Computed values

At the r2SCAN+D3(BJ) level, the lanthanum iridium hydride LaIrH6 [R-3m, no. 166] (ε_biax = +1.2% in the (11-20) plane) shows a lowest optical phonon at the zone centre (negative if imaginary) of 70.01 cm⁻¹, a mean electronic relative permittivity of 6.157 and a long-wavelength refractive index (mean over directions) of 2.481.